With r²SCAN, we obtain for KNaSrCaCl6 in R3, rhombohedral a cell volume (hexagonal axes) of 889.7 Å³ and a number of formula units Z of 3.
With HSEsol, we obtain for rubidium lithium aluminum selenide (RbLiAl2Se4) in Cc, monoclinic a conventional cell volume of 854.4 Å³ and a number of formula units Z of 4.
Calculations on Sc3Nb4C3N4 in R-3m, rhombohedral with GGA-PBEsol yield a unit cell volume (hexagonal axes, 42 atoms) of 459.9 Å³.
Calculations on CaGaAsO in P63mc, hexagonal with r²SCAN yield a volume of the unit cell of 150.9 Å³, a number of formula units Z of 2 and a volume per atom of 18.86 Å³.
Calculations on MnIr4CuGe2 in P4/mmm with PET-OMat-S (machine-learned potential) (remark: not the ground state) yield a unit cell volume (Z = 1) of 111.8 Å³ and a volume per atom of 13.97 Å³.
With SG4, we obtain for Ti3AlC2N2 in P3m1 a unit cell volume (8 atoms) of 88.87 Å³.
With GFN1-xTB (tight binding), we obtain for AlB3N4 in Imm2, orthorhombic (remark: doubtful: it relaxed to a cell whose proportions differ from the given one's by over 8%) a unit cell volume (Z = 2) of 184.7 Å³.
Calculations on thallium technetium bromide (Tl2TcBr6) in Fm-3m, cubic with r²SCAN yield a volume of the unit cell (36 atoms) of 1119 Å³ and a volume per atom of 31.09 Å³.
With GGA-PBE, we obtain for yttrium gallium indium nitride (Y2GaInN4) in I-4m2, tetragonal a conventional cell volume of 213.4 Å³, a number of formula units Z of 2 and a volume per atom of 13.34 Å³.
Calculations on Rh2AsSb in P21/c, monoclinic with PET-OMat-S (machine-learned potential) yield a cell volume of 279.7 Å³, a number of formula units Z of 4 and a volume per atom of 17.48 Å³.
With r2SCAN0, we obtain for CuCrO2 in R-3m a conventional cell volume (hexagonal axes) of 129.5 Å³ and a number of formula units Z of 3.
With RPBE, we obtain for MgGeN2 in P21/c, monoclinic a cell volume (Z = 4) of 210.6 Å³.
Calculations on Sc3Ru3BP2 in P-62m, hexagonal with GGA-PBEsol yield a unit-cell volume (Z = 1) of 123.6 Å³.
Calculations on Na4NpSb3Te8 in R-3m with r2SCAN+rVV10 yield a unit cell volume (hexagonal axes, Z = 3) of 1513 Å³.
Calculations on PtO in P42/mmc with GGA-PBEsol (remark: doubtful: two programs disagree under PBEsol) yield a unit-cell volume (Z = 2) of 50.71 Å³ and a volume per atom of 12.68 Å³.
With HSE06+D3(BJ), we obtain for niobium vanadium selenide (NbVSe4) in Pm, monoclinic a unit cell volume (6 atoms) of 119.2 Å³ and a volume per atom of 19.87 Å³.
With r²SCAN, we obtain for Nb4BeB3 in Pmm2 a unit cell volume of 94.48 Å³ and a number of formula units Z of 1.
With PET-OMAD-S (machine-learned potential), we obtain for sodium lead selenide (Na2PbSe2) in P-3m1, trigonal a unit-cell volume (5 atoms) of 134.7 Å³.
With MACE-MPA-0 (machine-learned potential), we obtain for HfTiN2 in C2/m a unit cell volume (16 atoms) of 172.0 Å³.
Calculations on strontium aluminum oxide (Sr3Al2O6) in P21, monoclinic with r2SCAN+rVV10 yield a unit cell volume of 372.0 Å³ and a number of atoms in the cell of 22.
Calculations on RbTiSSe in Pmm2, orthorhombic with GGA-PBE yield a conventional cell volume of 129.3 Å³ and a number of atoms in the cell of 4.
Calculations on gray tin (Sn) with GGA-PBE yield a cell volume (8 atoms) of 294.2 Å³.
With LAK, we obtain for BSb in F-43m, cubic a conventional cell volume (8 atoms) of 151.1 Å³.
Calculations on 2H-TaS2 in P63/mmc, hexagonal with DFT-LDA yield a unit cell volume of 110.4 Å³, a number of atoms in the cell of 6 and a volume per atom of 18.40 Å³.